First-principles data

At the DFT-r2SCAN level, AgAlO2 (Fmmm) shows a cell volume of 970.2 Å³ and a number of atoms in the cell of 64.
According to DFT (LDA), TiTaFeCo (F-43m) has a cell volume (16 atoms) of 205.7 Å³.
At the DFT-PBE level, MgSiAs2 (Pna2_1, No. 33) shows a cell volume of 391.2 Å³, a number of formula units Z of 4 and a volume per atom of 24.45 Å³.
At the DFT-HSE06 level, K2LiAg3V2O8 (P-4, No. 81) shows a cell volume (Z = 1) of 243.3 Å³.
At the DFT (LDA) level, high quartz (SiO2) shows a cell volume (9 atoms) of 122.7 Å³.
According to DFT-r2SCAN, Mg2Zn (Fddd, No. 70) has a cell volume of 935.0 Å³ and a number of atoms in the cell of 48.
According to DFT-PBE, Ni2MnFe (P4/mmm, No. 123) has a cell volume (Z = 1) of 47.36 Å³ and a volume per atom of 11.84 Å³.
At the PET-OMat-S (machine-learned potential) level, tetragonal CaMnO3 shows a cell volume of 216.5 Å³, a number of formula units Z of 4 and a volume per atom of 10.83 Å³.
At the PET-MAD-S 1.6 (machine-learned potential) level, RaSr2Pb6As6 (P-31m, No. 162) shows a cell volume of 480.8 Å³ and a number of atoms in the cell of 15.
According to LAK, CsRbAgSbI6 (P4mm, No. 99) has a cell volume (Z = 1) of 462.0 Å³ and a volume per atom of 46.20 Å³.
At the DFT-PBEsol level, KSb2 (Fd-3m, No. 227) shows a cell volume (Z = 8) of 754.6 Å³.
At the DFT-PBEsol level, CsYIn2Br6 (R3, No. 146) shows a cell volume (hexagonal axes) of 1182 Å³ and a number of formula units Z of 3.
According to r²SCAN+rVV10, La2Y2CSb2 (I4/mmm, No. 139) has a cell volume of 384.0 Å³ and a number of atoms in the cell of 14.
At the WC level, SnSeN2S (I-4m2, No. 119) shows a cell volume (Z = 2) of 161.4 Å³.
According to DFT-PBEsol, Fe2Sn3Si (I4mm, No. 107) has a cell volume of 205.8 Å³ and a number of formula units Z of 2.
At the DFT-PBE level, Na4VO4Cl (P4/nmm, No. 129) shows a cell volume of 334.4 Å³ and a number of formula units Z of 2.